Computed values

Q: What does r2SCAN+rVV10 give for CaBa2P2 in P2_1/c, monoclinic?
A: The unit-cell volume is 661.4 Å³ and the number of atoms in the cell is 20.

Q: What does PBE0 give for orthorhombic YF3 in Pnma?
A: The unit cell volume is 196.0 Å³, the number of atoms in the cell is 16 and the volume per atom is 12.25 Å³.

Task: estimate the HSE06 hybrid DFT result for ordered Cd0.2Zn0.8S0.6Te0.4 in R3m, rhombohedral.
Answer: conventional cell volume (hexagonal axes) 736.8 Å³, number of atoms in the cell 30 and volume per atom 24.56 Å³

Task: estimate the DFT-LDA result for ordered AlTe0.5Se0.5 in R3m, rhombohedral.
Answer: unit cell volume (hexagonal axes, 12 atoms) 319.8 Å³ and volume per atom 26.65 Å³

Task: estimate the r2SCAN+rVV10 result for Ga3Ni4Mn in R-3m, rhombohedral.
Answer: unit cell volume (hexagonal axes) 284.5 Å³ and number of formula units Z 3

Task: estimate the BEEF-vdW result for GaBNSb in Cm, monoclinic.
Answer: volume of the conventional unit cell 125.9 Å³ and number of formula units Z 2

Task: estimate the r2SCAN meta-GGA result for BiYGdO2 in I4mm, tetragonal.
Answer: unit cell volume (10 atoms) 205.1 Å³

Task: estimate the r2SCAN meta-GGA result for Al4P3Bi in Amm2, orthorhombic.
Answer: cell volume V 367.4 Å³ and number of formula units Z 2

Q: What does r2SCAN-L give for NdPt2 in Fd-3m?
A: The cell volume V (24 atoms) is 476.2 Å³.

Q: What does rev-vdW-DF2 give for AlB2-type niobium diboride in P6/mmm, hexagonal?
A: The volume of the unit cell is 27.91 Å³ and the number of formula units Z is 1.

Q: What does r2SCAN meta-GGA give for CoZnKH6 in P312, trigonal?
A: The cell volume V is 95.80 Å³, the number of atoms in the cell is 9 and the volume per atom is 10.64 Å³.

Q: What does DFT (PBEsol) give for Ag3CuZr2Si4 in C222, orthorhombic (remark: doubtful: it relaxed to a cell whose proportions differ from the given one's by over 8%)?
A: The unit-cell volume is 319.5 Å³, the number of formula units Z is 2 and the volume per atom is 15.98 Å³.